ScZrW2MoC5 (P63mc); DFT (r2SCAN); unit-cell volume (Z = 2) 221.6 Å³; volume per atom 11.08 Å³